Computed values

PBEsol+DMFT at 600 K with no U on the anions and a fixed double counting, paramagnetic gives Ni7O8 [Fm-3m, No. 225] (double counting: fixed, kelvin: 600) an energy gap from paramagnetic DMFT of 0.3 eV, a largest long-time local moment (z component, paramagnetic DMFT) of 1.6 μ_B and a maximum instantaneous local moment along a single axis (DMFT) of 1.67 μ_B.
PBEsol+DMFT at 600 K with a fixed double counting, paramagnetic gives thiospinel Ni2CoS4 [Fd-3m] an energy gap from paramagnetic DMFT of 0.0 eV, a DMFT mass enhancement of 1.4, a Sommerfeld coefficient γ per formula unit from DMFT of 11.1 mJ/(mol K²), a maximum instantaneous local moment along a single axis (DMFT) of 1.60 μ_B and a largest long-time local moment (z component, paramagnetic DMFT) of 0.4 μ_B. When it is measured, the band gap is 0 eV (spinel, metallic, no gap).